At the r²SCAN level, the (111) surface of ScGe (Cmcm, orthorhombic) shows a work function of 4.15 eV.